DFT results

Calculations on V₅CrGa₂ in No. 139 with r2SCAN yield an average Bader volume of V of 11.9 Å3, an average Bader volume of Cr of 13.7 Å3 and an average Bader volume of Ga of 16.8 Å3.

Calculations on CsRbGeTeS₂ in No. 12 with r2SCAN+rVV10 yield an average Bader volume of Cs of 41.7 Å3, an average Bader volume of Rb of 29.7 Å3, an average Bader volume of Ge of 15.4 Å3, an average Bader volume of Te of 54.3 Å3 and an average Bader volume of S of 38.1 Å3.

Calculations on Y₃Rh₂Si₃ in No. 63 with r2SCAN yield an average Bader volume of Y of 15.5 Å3, an average Bader volume of Rh of 22.1 Å3 and an average Bader volume of Si of 20.7 Å3.

With r2SCAN, we obtain for Ca2NiZn2 in Ibam an average Bader volume of Ca of 16.3 Å3, an average Bader volume of Ni of 19.4 Å3 and an average Bader volume of Zn of 33.2 Å3.

Calculations on Ir4Zn in I4/m with r2SCAN yield an average Bader volume of Ir of 15.2 Å3 and an average Bader volume of Zn of 9.4 Å3.

With r2SCAN, we obtain for Zr4NiSi in P4/mcc an average Bader volume of Zr of 18.4 Å3, an average Bader volume of Ni of 18.8 Å3 and an average Bader volume of Si of 21.5 Å3.

Calculations on Sr₃La₄O₉ in No. 9 with r2SCAN yield an average Bader volume of Sr of 16.6 Å3, an average Bader volume of La of 18.6 Å3 and an average Bader volume of O of 15.2 Å3.

Calculations on C14H15ClN2 in P21 with r2SCAN+rVV10 yield an average Bader volume of C of 9.0 Å3, an average Bader volume of H of 6.8 Å3, an average Bader volume of N of 17.6 Å3 and an average Bader volume of Cl of 31.8 Å3.

With r2SCAN+rVV10, we obtain for LiTlI4 in I-4 an average Bader volume of Li of 4.0 Å3, an average Bader volume of Tl of 27.2 Å3 and an average Bader volume of I of 51.9 Å3.

With r2SCAN, we obtain for MgSn3 in Pm-3m an average Bader volume of Mg of 8.6 Å3 and an average Bader volume of Sn of 31.1 Å3.

Calculations on Ca₅In₂Bi₆ in No. 55 with r2SCAN+rVV10 yield an average Bader volume of Ca of 15.6 Å3, an average Bader volume of In of 28.1 Å3 and an average Bader volume of Bi of 46.0 Å3.

Calculations on MnPaBr₆ in No. 148 with r2SCAN+U+rVV10 yield an average Bader volume of Mn of 12.3 Å3, an average Bader volume of Pa of 20.9 Å3 and an average Bader volume of Br of 35.7 Å3.